Simulation summary

At the HSE level, the Zr(3d5/2) photoemission peak of O3SnZr [R-3] shows a binding energy from the valence band top of 179.74 eV.